- C12H6F2N2O4Zn in No. 43: HSE theoretical smallest direct band-gap energy E_g,dir 4.61 eV, theoretical band gap including spin-orbit coupling 4.61 eV
- BaScOsO6 in P312: HSE theoretical smallest direct band-gap energy E_g,dir 1.10 eV
- Ga2Ba5Se8 in No. 64: HSE theoretical smallest direct band-gap energy E_g,dir 2.86 eV, theoretical band gap including spin-orbit coupling 2.75 eV
- BiPoI in No. 156: HSE theoretical smallest direct band-gap energy E_g,dir 1.14 eV, theoretical band gap including spin-orbit coupling 0.00 eV
- La4Si4O13 in No. 4: r²SCAN theoretical smallest direct band-gap energy E_g,dir 4.62 eV
- BiLaO2S in No. 11: HSE theoretical smallest direct band-gap energy E_g,dir 3.69 eV, theoretical band gap including spin-orbit coupling 3.03 eV, theoretical minimum direct band gap with spin-orbit coupling 3.31 eV
- GaSb, r2SCAN+rVV10 optimized structure: HSE theoretical smallest direct band-gap energy E_g,dir 0.87 eV; vs observed: band gap 0.72 eV (cubic, 300 K)
- Na3US4 in P2/c: HSE theoretical smallest direct band-gap energy E_g,dir 2.56 eV
- CsZnAlF6 in Imma: HSE theoretical smallest direct band-gap energy E_g,dir 7.56 eV, theoretical band gap including spin-orbit coupling 7.55 eV
- Bi2AsO6H in No. 8: HSE theoretical smallest direct band-gap energy E_g,dir 4.17 eV, theoretical band gap including spin-orbit coupling 3.07 eV, theoretical minimum direct band gap with spin-orbit coupling 3.85 eV
- KGd(CO3)2 in C2/c: HSE theoretical smallest direct band-gap energy E_g,dir 6.15 eV
- SnTa(PO4)3 in R3c: HSE theoretical smallest direct band-gap energy E_g,dir 5.61 eV, theoretical band gap including spin-orbit coupling 5.50 eV, theoretical minimum direct band gap with spin-orbit coupling 5.50 eV